Simulation summary

At the PBEsol level, MoTi8 (I4/mmm) shows a unit cell volume (Z = 2) of 294.5 Å³ and a volume per atom of 16.36 Å³.
At the optB88-vdW level, Cs₂TiF₆ (P3̄m1, trigonal) shows a cell volume (9 atoms) of 164.6 Å³ and a volume per atom of 18.29 Å³.
According to PBEsol, Cd₅STe₄ (I4̄m2, tetragonal) has a conventional cell volume of 641.3 Å³ and a number of formula units Z of 2.
According to r2SCAN, EuTa₂O₆ (P4/mmm, tetragonal) has a cell volume (9 atoms) of 123.0 Å³ and a volume per atom of 13.67 Å³.
At the r2SCAN level, Na₄MgSi₂Se₆ (C2, monoclinic) shows a cell volume of 612.6 Å³, a number of formula units Z of 2 and a volume per atom of 23.56 Å³.
At the r2SCAN+U+rVV10 level, Rb₂Cu₂Cl₅ (Ima2, orthorhombic) shows a volume of the unit cell (Z = 4) of 937.8 Å³.
According to PBEsol, corundum-type Ti₂O₃ (R3̄c, rhombohedral) has a unit cell volume (hexagonal axes, 30 atoms) of 305.8 Å³.
At the MS1 level, BaSr₂PbO₅ (P4̄2m, tetragonal) shows a volume of the conventional unit cell of 177.9 Å³ and a number of atoms in the cell of 9.